Computed values

With HSE06, we obtain for InTiPt6 in P4/mmm a volume of 15 Å³ per atom. With r2SCAN, we obtain for BaSc2Pt9 in R-3m an energy of formation of -0.8 eV per atom.